DFT (r2SCAN) predicts that Sr2PtGe3 (Fmmm) has an average interband contribution to Im(ε) in the 800–2500 nm range of 20.